Q: What does r2SCAN+U give for ErCu3O2(SeO3)2Cl in Pmmn?
A: The Curie Weiss temperature without 4f moments is 61 K.